DFT results

| crystal | space group | theory | result |
|---|---|---|---|
| Li1 Se6 Tl3 U2 | #12 | r2SCAN+rVV10 | DOS at the Fermi level (SOC included) 0.19 per eV per atom |
| Ba3 Hf2 O9 Y1 | #164 | r²SCAN | DOS at the Fermi level (SOC included) 0.42 per eV per atom |
| Bi1 La12 Ru6 | #204 | r²SCAN | DOS at the Fermi level (SOC included) 1.02 per eV per atom |
| K3PbCu2F9 | P-3m1 | r²SCAN | DOS at the Fermi level (SOC included) 0.12 per eV per atom |
| Ti2TaS6 | P-31m | r2SCAN+rVV10 | DOS at the Fermi level (SOC included) 0.40 per eV per atom; cohesive energy including spin-orbit coupling 5.42 eV/atom |
| As1 Pt1 Sc1 | #216 | r²SCAN | DOS at the Fermi level (SOC included) 0.00 per eV per atom |
| Mg2 Ni3 Sn1 | #166 | r²SCAN | DOS at the Fermi level (SOC included) 0.44 per eV per atom |
| FePd6Pt2 | P42/mnm | r²SCAN | DOS at the Fermi level (SOC included) 0.80 per eV per atom |
| Ir1 Mg1 Nb1 Rh1 | #216 | r²SCAN | DOS at the Fermi level (SOC included) 0.83 per eV per atom; cohesive energy including spin-orbit coupling 5.48 eV/atom |
| Nb1 Rh1 Ta2 | #131 | r²SCAN | DOS at the Fermi level (SOC included) 0.45 per eV per atom; cohesive energy including spin-orbit coupling 7.01 eV/atom |
| CuMn2Te4 | Fd-3m | r2SCAN+rVV10 | DOS at the Fermi level (SOC included) 0.39 per eV per atom |
| Co1 Mn1 Pt6 | #123 | r²SCAN | DOS at the Fermi level (SOC included) 0.84 per eV per atom; cohesive energy including spin-orbit coupling 5.14 eV/atom |
| La2 P3 Rh4 Sn1 | #115 | r²SCAN | DOS at the Fermi level (SOC included) 0.68 per eV per atom |
| Al4 Au1 La1 Si2 | #166 | r²SCAN | DOS at the Fermi level (SOC included) 0.22 per eV per atom |
| In3 Te1 | #59 | r2SCAN+rVV10 | DOS at the Fermi level (SOC included) 0.37 per eV per atom |
| Ir1 Ru5 | #189 | r²SCAN | DOS at the Fermi level (SOC included) 0.72 per eV per atom; cohesive energy including spin-orbit coupling 6.19 eV/atom |
| YAuBi2 | I4/mmm | r2SCAN+rVV10 | DOS at the Fermi level (SOC included) 0.38 per eV per atom |
| Au1 Ca6 Pt5 | #71 | r²SCAN | DOS at the Fermi level (SOC included) 0.17 per eV per atom |
| Ta2ReSeS5 | Cm | r2SCAN+rVV10 | DOS at the Fermi level (SOC included) 0.35 per eV per atom |
| Er1 Ge2 Ir1 | #71 | r²SCAN | DOS at the Fermi level (SOC included) 0.29 per eV per atom |
| Hf2 N1 Zr1 | #52 | r²SCAN | DOS at the Fermi level (SOC included) 0.41 per eV per atom; cohesive energy including spin-orbit coupling 6.65 eV/atom |
| Cr1 Mn1 Ru1 Sn1 | #216 | r²SCAN | DOS at the Fermi level (SOC included) 0.39 per eV per atom |
| Al3 Sb1 V12 | #47 | r²SCAN | DOS at the Fermi level (SOC included) 1.22 per eV per atom |
| Ni1 Pt2 Sn4 | #166 | r²SCAN | DOS at the Fermi level (SOC included) 0.33 per eV per atom |